{"formula": "orthorhombic CuScZrSe4", "sg": "Imma", "xc": "r2SCAN + spin-orbit coupling", "remark": "The undoped crystal's own electrons and holes change the coefficient by 10 μV/K or more up to 10¹⁹ per cm³ at 300 K, up to 10²⁰ at 600 K and up to 10²⁰ at 900 K, and the second set's often at heavier doping and lower temperature too. Those values, of which some even have their sign reversed, hang on the overlap, and on giving electrons and holes the same relaxation time. r2SCAN can close a real gap. HSE06 gives these bands a gap of 0.31 eV", "σc/τ (undoped, 300 K) [×10¹⁸ per Ω m s]": 1.4, "σc/τ (undoped, 600 K) [×10¹⁸ per Ω m s]": 3.0, "σc/τ (undoped, 900 K) [×10¹⁸ per Ω m s]": 5.0}
{"formula": "monoclinic SnTaO3", "sg": "C2", "xc": "HSE06 + spin-orbit coupling", "largest principal value of the undoped σ/τ tensor at 300 K [×10¹⁸ per Ω m s]": 1.2, "largest principal value of the undoped σ/τ tensor at 600 K [×10¹⁸ per Ω m s]": 5.0, "largest principal value of the undoped σ/τ tensor at 900 K [×10¹⁸ per Ω m s]": 9.9, "undoped electrical conductivity normalised by relaxation time τ (second principal axis, 300 K) [×10¹⁸ per Ω m s]": 0.83, "undoped electrical conductivity normalised by relaxation time τ (second principal axis, 600 K) [×10¹⁸ per Ω m s]": 3.5, "undoped electrical conductivity normalised by relaxation time τ (second principal axis, 900 K) [×10¹⁸ per Ω m s]": 7.3}
{"formula": "MnP-type rhodium monosilicide", "xc": "r2SCAN + spin-orbit coupling", "remark": "The undoped crystal's own electrons and holes change the coefficient by 10 μV/K or more up to 10²¹ per cm³ at 300 K, up to 10²¹ at 600 K and up to 10²¹ at 900 K, and the second set's often at heavier doping and lower temperature too. Those values, of which some even have their sign reversed, hang on the overlap, and on giving electrons and holes the same relaxation time. HSE06 gives these bands no gap", "intrinsic σ/τ at 300 K [×10¹⁸ per Ω m s]": 120, "intrinsic σ/τ at 600 K [×10¹⁸ per Ω m s]": 120, "intrinsic σ/τ at 900 K [×10¹⁸ per Ω m s]": 120}
{"formula": "monoclinic Na2PdF4", "sg": "P2_1/c", "xc": "r2SCAN + spin-orbit coupling", "largest principal value of the undoped σ/τ tensor at 900 K [×10¹⁸ per Ω m s]": 0.0019, "undoped electrical conductivity normalised by relaxation time τ (second principal axis, 900 K) [×10¹⁸ per Ω m s]": 0.00018, "electrical conductivity divided by relaxation time (undoped, third-best conducting axis, 900 K) [×10¹⁸ per Ω m s]": 3.5e-05}
{"formula": "AgZn2AlTe4", "sg": "I-42m", "xc": "r2SCAN + spin-orbit coupling", "intrinsic σ/τ along the a axis at 900 K [×10¹⁸ per Ω m s]": 0.00055, "σc/τ (undoped, 900 K) [×10¹⁸ per Ω m s]": 0.00054}
{"formula": "monoclinic InSe2", "sg": "C2/m", "xc": "r2SCAN + spin-orbit coupling", "remark": "The undoped crystal's own electrons and holes change the coefficient by 10 μV/K or more up to 10¹⁸ per cm³ at 600 K and up to 10¹⁹ at 900 K, and the second set's often at heavier doping and lower temperature too. Those values, of which some even have their sign reversed, hang on the gap, and on giving electrons and holes the same relaxation time. r2SCAN usually makes a gap too narrow. HSE06 gives these bands a gap of 0.87 eV", "largest principal value of the undoped σ/τ tensor at 300 K [×10¹⁸ per Ω m s]": 0.00014, "largest principal value of the undoped σ/τ tensor at 600 K [×10¹⁸ per Ω m s]": 0.058, "largest principal value of the undoped σ/τ tensor at 900 K [×10¹⁸ per Ω m s]": 0.57, "undoped electrical conductivity normalised by relaxation time τ (second principal axis, 300 K) [×10¹⁸ per Ω m s]": 9.3e-05, "undoped electrical conductivity normalised by relaxation time τ (second principal axis, 600 K) [×10¹⁸ per Ω m s]": 0.037, "undoped electrical conductivity normalised by relaxation time τ (second principal axis, 900 K) [×10¹⁸ per Ω m s]": 0.32}
{"formula": "Bi2SeS2", "sg": "R-3m", "xc": "r2SCAN + spin-orbit coupling", "remark": "The undoped crystal's own electrons and holes change the coefficient by 10 μV/K or more up to 10¹⁹ per cm³ at 600 K and up to 10²⁰ at 900 K, and the second set's often at heavier doping and lower temperature too. Those values, of which some even have their sign reversed, hang on the gap, and on giving electrons and holes the same relaxation time. r2SCAN usually makes a gap too narrow. HSE06 gives these bands a gap of 0.62 eV", "intrinsic σ/τ along the a axis at 300 K [×10¹⁸ per Ω m s]": 0.00093, "intrinsic σ/τ along the a axis at 600 K [×10¹⁸ per Ω m s]": 0.17, "intrinsic σ/τ along the a axis at 900 K [×10¹⁸ per Ω m s]": 1.2, "σc/τ (undoped, 300 K) [×10¹⁸ per Ω m s]": 0.00019, "σc/τ (undoped, 600 K) [×10¹⁸ per Ω m s]": 0.036, "σc/τ (undoped, 900 K) [×10¹⁸ per Ω m s]": 0.25}
{"formula": "orthorhombic TlCu2TaS4", "sg": "Ama2", "xc": "r2SCAN + spin-orbit coupling", "intrinsic σ/τ along the a axis at 900 K [×10¹⁸ per Ω m s]": 0.00032, "conductivity-to-relaxation-time ratio (undoped, b direction, 900 K) [×10¹⁸ per Ω m s]": 0.00016, "σc/τ (undoped, 900 K) [×10¹⁸ per Ω m s]": 0.00018}
{"formula": "monoclinic IrBi2", "sg": "P2_1/c", "xc": "HSE06 + spin-orbit coupling", "electrical conductivity divided by relaxation time (undoped, third-best conducting axis, 300 K) [×10¹⁸ per Ω m s]": 0.18, "electrical conductivity divided by relaxation time (undoped, third-best conducting axis, 600 K) [×10¹⁸ per Ω m s]": 0.99, "electrical conductivity divided by relaxation time (undoped, third-best conducting axis, 900 K) [×10¹⁸ per Ω m s]": 3.0}
{"formula": "monoclinic Ag2HgGeS4", "sg": "Pc", "xc": "r2SCAN + spin-orbit coupling", "remark": "The undoped crystal's own electrons and holes change the coefficient by 10 μV/K or more up to 10¹⁹ per cm³ at 900 K, and the second set's often at heavier doping and lower temperature too. Those values hang on the gap, and on giving electrons and holes the same relaxation time. r2SCAN usually makes a gap too narrow. HSE06 gives these bands a gap of 1.54 eV", "largest principal value of the undoped σ/τ tensor at 600 K [×10¹⁸ per Ω m s]": 0.0014, "largest principal value of the undoped σ/τ tensor at 900 K [×10¹⁸ per Ω m s]": 0.043, "undoped electrical conductivity normalised by relaxation time τ (second principal axis, 600 K) [×10¹⁸ per Ω m s]": 0.0013, "undoped electrical conductivity normalised by relaxation time τ (second principal axis, 900 K) [×10¹⁸ per Ω m s]": 0.039, "electrical conductivity divided by relaxation time (undoped, third-best conducting axis, 600 K) [×10¹⁸ per Ω m s]": 0.0012, "electrical conductivity divided by relaxation time (undoped, third-best conducting axis, 900 K) [×10¹⁸ per Ω m s]": 0.038}
{"formula": "tetragonal Ag3InGa2Se6", "sg": "I-4", "xc": "r2SCAN + spin-orbit coupling", "remark": "The undoped crystal's own electrons and holes change the coefficient by 10 μV/K or more up to 10¹⁹ per cm³ at 900 K, and the second set's often at heavier doping and lower temperature too. Those values, of which some even have their sign reversed, hang on the gap, and on giving electrons and holes the same relaxation time. r2SCAN usually makes a gap too narrow. HSE06 gives these bands a gap of 1.21 eV", "intrinsic σ/τ along the a axis at 600 K [×10¹⁸ per Ω m s]": 0.0049, "intrinsic σ/τ along the a axis at 900 K [×10¹⁸ per Ω m s]": 0.088, "σc/τ (undoped, 600 K) [×10¹⁸ per Ω m s]": 0.0055, "σc/τ (undoped, 900 K) [×10¹⁸ per Ω m s]": 0.096}
{"formula": "monoclinic BiP5", "sg": "P2_1/m", "xc": "HSE06 + spin-orbit coupling", "electrical conductivity divided by relaxation time (undoped, third-best conducting axis, 300 K) [×10¹⁸ per Ω m s]": 1.6, "electrical conductivity divided by relaxation time (undoped, third-best conducting axis, 600 K) [×10¹⁸ per Ω m s]": 2.6, "electrical conductivity divided by relaxation time (undoped, third-best conducting axis, 900 K) [×10¹⁸ per Ω m s]": 3.9}